compound; space group; theory; remark; result
Cs2 Se4 Ta1 Tl1; I-42m; r²SCAN+rVV10; -; "volume of the unit cell (Z = 2) 578.7 Å³; volume per atom 36.17 Å³"
V3O4; P2; r²SCAN+U; -; volume of the unit cell (Z = 4) 296.5 Å³
Cl3 Na1 S3 Zr2; P31m; r²SCAN+rVV10; -; volume of the unit cell (Z = 1) 221.0 Å³
Ni1 Pd1 Si2 Zr1; I-4m2; HSE; -; "volume of the unit cell (10 atoms) 146.3 Å³; volume per atom 14.63 Å³"
Ag1 Al2 Cu1 Se4; Amm2; GGA-PBEsol; doubtful: it relaxed to a cell whose proportions differ from the given one's by over 8%; volume of the unit cell (Z = 2) 362.1 Å³
Ag2 O6 Sr3; I4/mmm; HSE; -; "volume of the unit cell 332.0 Å³; number of formula units Z 2"
Co1 Pd3 Si8; Pm-3m; r²SCAN; -; volume of the unit cell (12 atoms) 179.5 Å³
Cr1 Fe2 Mg1 O6; Pna21; r²SCAN; -; "volume of the unit cell 410.0 Å³; number of atoms in the cell 40"
Sr2BiTaO6; I4/m; DFT-LDA; -; volume of the unit cell (Z = 2) 283.9 Å³
Ag1 Lu8 Na7 S16; R-3m; HSE; -; "volume of the unit cell (hexagonal axes, 96 atoms) 2087 Å³; volume per atom 21.74 Å³"
Br2 I1 K1; R-3m; GGA-PBEsol; -; "volume of the unit cell (hexagonal axes, 12 atoms) 576.7 Å³; volume per atom 48.06 Å³"
Ge1 Ti1 Zr1; Ima2; r²SCAN; -; volume of the unit cell (12 atoms) 218.4 Å³